Calculated properties

| Crystal | Symmetry | System | Theory | Remark | Result |
|---|---|---|---|---|---|
| N2 Sr2 Zn1 | I4/mmm, no. 139 | Mn-for-Zn substitution | r²SCAN with HSE06 band edges | - | zero phonon line (electron capture at charge +1) 1.03 eV |
| As2SeS2 | P21/c | S on As's site, site 4e at 0.05 0.13 0.28 | r²SCAN+rVV10 with HSE06 band edges | further charges may be stable | zero phonon line (hole capture at charge -1) 0.94 eV; relaxation energy (hole capture at charge -1) 0.37 eV; mean phonon energy (hole capture at charge -1) 15 meV; lower bound on the Huang Rhys factor (hole capture at charge -1) 24.7; classical barrier to nonradiative capture (hole capture at charge -1) 0.22 eV; emission peak if radiative (hole capture at charge -1) 0.57 eV |
| columbite-type MgNb2O6 | - | W-for-Nb substitution | HSE06 | further charges may be stable | zero phonon line (hole capture at charge 0) 3.86 eV; relaxation energy (hole capture at charge 0) 1.11 eV; mean phonon energy (hole capture at charge 0) 86 meV; lower bound on the Huang Rhys factor (hole capture at charge 0) 12.9; classical barrier to nonradiative capture (hole capture at charge 0) 1.70 eV; emission peak if radiative (hole capture at charge 0) 2.75 eV |
| wurtzite AlSb | - | Al-on-Sb antisite | r²SCAN+rVV10 with HSE06 band edges | further charges may be stable | zero phonon line (hole capture at charge -2) 0.84 eV; relaxation energy (hole capture at charge -2) 0.15 eV; mean phonon energy (hole capture at charge -2) 32 meV; lower bound on the Huang Rhys factor (hole capture at charge -2) 4.7; classical barrier to nonradiative capture (hole capture at charge -2) 0.82 eV; emission peak if radiative (hole capture at charge -2) 0.70 eV |
| Sc2WO6 | P42/mnm | interstitial H | r²SCAN with HSE06 band edges | further charges may be stable | zero phonon line (hole capture at charge 0) 3.22 eV; relaxation energy (hole capture at charge 0) 0.84 eV; mean phonon energy (hole capture at charge 0) 90 meV; lower bound on the Huang Rhys factor (hole capture at charge 0) 9.4; classical barrier to nonradiative capture (hole capture at charge 0) 1.67 eV; emission peak if radiative (hole capture at charge 0) 2.38 eV |
| Ag1 As3 Rb2 Se6 | P21/c, no. 14 | interstitial H | r²SCAN+rVV10 with HSE06 band edges | - | zero phonon line (hole capture at charge 0) 1.39 eV; relaxation energy (hole capture at charge 0) 0.45 eV; mean phonon energy (hole capture at charge 0) 16 meV; lower bound on the Huang Rhys factor (hole capture at charge 0) 28.5; classical barrier to nonradiative capture (hole capture at charge 0) 0.49 eV; emission peak if radiative (hole capture at charge 0) 0.94 eV |
| layered monoclinic GeSe2 | - | As-for-Se substitution, site 4e at 0.43 0.17 0.4 | r²SCAN+rVV10 with HSE06 band edges | - | zero phonon line (hole capture at charge -1) 1.32 eV; relaxation energy (hole capture at charge -1) 0.27 eV; mean phonon energy (hole capture at charge -1) 24 meV; classical barrier to nonradiative capture (hole capture at charge -1) 1.04 eV; emission peak if radiative (hole capture at charge -1) 1.06 eV; emission width at 300 K (hole capture at charge -1) 0.29 eV |
| Ba2 Bi1 Mg1 Sb1 | Cmc21, no. 36 | Cr-for-Mg substitution | r²SCAN+rVV10 with HSE06 band edges | - | zero phonon line (electron capture at charge 0) 0.66 eV; relaxation energy (electron capture at charge 0) 0.18 eV; mean phonon energy (electron capture at charge 0) 13 meV; lower bound on the Huang Rhys factor (electron capture at charge 0) 13.6; classical barrier to nonradiative capture (electron capture at charge 0) 0.31 eV; emission peak if radiative (electron capture at charge 0) 0.47 eV |